Computed values

* molybdenum digermanide (001) on a SrNb4O6(001) substrate: r2SCAN+rVV10 work of separation 1.44 J/m², shortest distance across 3.14 Å, contact potential 3.37 eV
* a-Ti33.33O66.67, C_i, site average, E_F − E_V = 0, C reference: graphite: r2SCAN (remark: the same calculation in HSE06 failed its lab check; a learned potential made the glass) formation energy (charge +4) -7.04 eV, formation energy (charge +3) -4.29 eV, formation energy (charge +2) -2.21 eV, formation energy (charge 0) 3.36 eV
* orthorhombic FeTeS in Pmn21, no. 31: r2SCAN highest phonon frequency 394 cm-1, highest longitudinal phonon frequency at gamma 394 cm-1, mean phonon frequency 233 cm-1, Debye temperature of the mean phonon frequency 448 K, widest phonon gap 15 cm-1, zero point energy 43.4 meV/atom
* monoclinic Bi2FeTa3O12 in Pc, no. 7: r2SCANh volume 12.6 Å³/atom